Q: What does r2SCAN+U and HSE06 give for monoclinic CaNiS2O8 [C2/m, monoclinic] (remark: has imaginary modes)?
A: The electronic permittivity is 2.66, the refractive index is 1.63, the birefringence is 0.023, the reflectance below the gap is 0.057, the electronic polarisability is 12.4 Å³ per formula unit and the highest polar longitudinal frequency is 1284 cm-1.